Within r²SCAN, the Lu-Pt-Sn compound LuPtSn (space group #189) is found to have a net magnetic moment of 0.00 μB per formula unit.